Simulation summary

We ran DFT-HSE06 on tungstia (space group Cmcm, #63) and found that its theoretical least direct gap is 2.87 eV, its theoretical band gap with spin-orbit coupling is 2.65 eV and its theoretical least direct gap with spin-orbit coupling is 2.85 eV. As measured, WO3 (P21/c) has a smallest direct gap of 3.5 eV (direct optical gap, photoelectrochemical). As measured, WO3 (phase not stated) has a band gap of 2.8 eV (indirect, approximate).

When Nb8O56P15 (space group P1, #1) is calculated with DFT-HSE06, the theoretical least direct gap is 1.32 eV.

When GaNiCuF6 (space group P-31c, #163) is calculated with DFT-HSE06, the theoretical least direct gap is 2.32 eV.

When Sn3CdCs2Se8 (space group P212121, #19) is calculated with DFT-r2SCAN, the theoretical least direct gap is 1.69 eV. When Sn3CdCs2Se8 (P212121) is measured, the band gap is 2.16 eV (orthorhombic).

When TlV2P4O14 (space group P-1, #2) is calculated with r2SCAN+U, the theoretical least direct gap is 0.38 eV and the theoretical band gap with spin-orbit coupling is 0.38 eV.

We ran r2SCAN+rVV10 on InYSe3 (space group Pnma, #62) and found that its theoretical least direct gap is 1.67 eV.

We ran DFT-HSE06 on C5H12Br3Cu2N (space group P-1, #2) and found that its theoretical least direct gap is 3.73 eV and its theoretical band gap with spin-orbit coupling is 3.71 eV.

When Li2Se2O7 (space group Pnma, #62) is calculated with DFT-HSE06, the theoretical least direct gap is 5.29 eV and the theoretical band gap with spin-orbit coupling is 5.29 eV.

We ran DFT-r2SCAN on Cd2CeBa2As4 (space group R-3m, #166) and found that its theoretical least direct gap is 0.49 eV.

We ran DFT-HSE06 on rock-salt iron mononitride and found that its theoretical least direct gap is 1.26 eV.

When C15H14Cl2CuN6O2 (space group P-1, #2) is calculated with DFT-HSE06, the theoretical least direct gap is 3.14 eV.

We ran DFT-HSE06 on BaSi(PO4)2 (space group C2/m) and found that its theoretical least direct gap is 7.47 eV.

When MoKCsO4 (space group P21/m, #11) is calculated with DFT-HSE06, the theoretical least direct gap is 6.15 eV and the theoretical band gap with spin-orbit coupling is 6.15 eV.

When K2LiVSe4 (space group Fddd) is calculated with DFT-HSE06, the theoretical least direct gap is 2.03 eV and the theoretical band gap with spin-orbit coupling is 2.02 eV.

We ran DFT-HSE06 on C6H4ClN3O4 (space group P21, #4) and found that its theoretical least direct gap is 3.05 eV and its theoretical band gap with spin-orbit coupling is 2.97 eV.

We ran DFT-HSE06 on MgCd3Cl8 (space group R-3m) and found that its theoretical least direct gap is 5.11 eV and its theoretical band gap with spin-orbit coupling is 5.10 eV.

We ran DFT-HSE06 on Tl2SeCl2F4 (space group I4/mmm, #139) and found that its theoretical least direct gap is 3.61 eV, its theoretical band gap with spin-orbit coupling is 3.51 eV and its theoretical least direct gap with spin-orbit coupling is 3.59 eV.

When Cu2CoSiO5 (space group C2/m) is calculated with r2SCANh, the theoretical least direct gap is 2.46 eV, the density is 4.79 g/cm³ and the energy above competing phases is 33 meV/atom.

When IrNa5O6 (space group C2/m, #12) is calculated with DFT-HSE06, the theoretical least direct gap is 0.79 eV.

When RhLiS2 (space group P-3m1, #164) is calculated with DFT-HSE06, the theoretical least direct gap is 2.19 eV and the theoretical band gap with spin-orbit coupling is 1.95 eV.

When CaCeB2O6 (space group R-3, #148) is calculated with DFT-HSE06, the theoretical least direct gap is 3.65 eV and the theoretical band gap with spin-orbit coupling is 3.56 eV.

We ran DFT-HSE06 on Mg2K2AsP (space group P4mm, #99) and found that its theoretical least direct gap is 2.31 eV and its theoretical band gap with spin-orbit coupling is 2.21 eV.

When W2AcTlO8 (space group C2/c, #15) is calculated with DFT-r2SCAN, the theoretical least direct gap is 4.10 eV and the theoretical band gap with spin-orbit coupling is 3.91 eV.

We ran DFT-r2SCAN on Na3TbHo2S6 (space group C2/m) (remark: 4f levels left out) and found that its theoretical least direct gap is 3.03 eV.

When potassium tetrathiophosphate (space group Pnma, #62) is calculated with DFT-HSE06, the theoretical least direct gap is 4.09 eV and the theoretical band gap with spin-orbit coupling is 4.09 eV.

We ran DFT-HSE06 on C11H8O3 (space group C2/c, #15) and found that its theoretical least direct gap is 3.04 eV and its theoretical band gap with spin-orbit coupling is 3.01 eV.

We ran DFT-HSE06 on NaPtAtO6 (space group P312) and found that its theoretical least direct gap is 2.22 eV, its theoretical band gap with spin-orbit coupling is 1.77 eV and its theoretical least direct gap with spin-orbit coupling is 1.94 eV.

We ran QSGW on wurtzite beryllium monoxide (on the r2SCAN structure) and found that its theoretical least direct gap is 12.60 eV. When BeO (P63mc) is measured, the band gap is 10.59 eV (ground-state structure, not zinc-blende; at Γ).

When Y3BiS6 (space group P21/m) is calculated with DFT-HSE06, the theoretical least direct gap is 2.65 eV, the theoretical band gap with spin-orbit coupling is 2.03 eV and the theoretical least direct gap with spin-orbit coupling is 2.08 eV.

When Cs2Fe2O9P2 (space group P-1, #2) is calculated with DFT-HSE06, the theoretical least direct gap is 4.35 eV.

We ran DFT-HSE06 on BaYb4Te5 (space group R-3m) and found that its theoretical least direct gap is 1.32 eV.

When VPaSr2S6 (space group P21/c, #14) is calculated with DFT-HSE06, the theoretical least direct gap is 1.87 eV and the theoretical band gap with spin-orbit coupling is 1.81 eV.